monoclinic PbMgCs2Se2S2 (space group No. 5) by optB86b-vdW → energy of mixing from Cs2MgPbSe4 and Cs2MgPbS4 in the I-42m structure 4.521 meV/atom